DFT results

Cs2KU2Si4O14 (P2/m) was studied in r2SCAN+U, where its total spin moment (SOC included) equals 0.96 μB per formula unit.